Calculated properties

## SrAu2O4 [I4_1/a]
r2SCAN results
mean phonon frequency (Sr): 134 cm-1
mean phonon frequency (Au): 158 cm-1
mean phonon frequency (O): 457 cm-1

## KSbS2 [C2/c]
r2SCAN+rVV10 results
mean phonon frequency (K): 120 cm-1
mean phonon frequency (Sb): 110 cm-1
mean phonon frequency (S): 209 cm-1

## Ba2CuO2Se [P4/mmm]
r2SCAN results
mean phonon frequency: 188 cm-1
Debye temperature of the mean phonon frequency: 361 K
widest phonon gap: 0 cm-1
zero point energy: 35.0 meV/atom
isochoric specific heat at 298 K: 0.306 J/(g K)

## AgMg2InSe4 [Cm]
r2SCAN+rVV10 results
mean phonon frequency (Ag): 74 cm-1
mean phonon frequency (Mg): 246 cm-1
mean phonon frequency (In): 120 cm-1
mean phonon frequency (Se): 140 cm-1

## Ba3TiIr2O9 [P63/mmc]
r2SCAN results
mean phonon frequency: 299 cm-1
Debye temperature of the mean phonon frequency: 574 K
widest phonon gap: 118 cm-1
zero point energy: 55.6 meV/atom
isochoric specific heat at 298 K: 0.310 J/(g K)

## berlinite (aluminum phosphate) [P3_121]
r2SCAN results
mean phonon frequency (Al): 485 cm-1
mean phonon frequency (P): 666 cm-1
mean phonon frequency (O): 539 cm-1

## PrY3S6 [P2_1/m]
r2SCAN results
mean phonon frequency (Pr): 110 cm-1
mean phonon frequency (Y): 146 cm-1
mean phonon frequency (S): 230 cm-1

## MnTiF6·6H2O [R-3]
r2SCAN+U+rVV10 results
mean phonon frequency (Mn): 177 cm-1
mean phonon frequency (Ti): 358 cm-1
mean phonon frequency (O): 381 cm-1
mean phonon frequency (H): 1674 cm-1
mean phonon frequency (F): 273 cm-1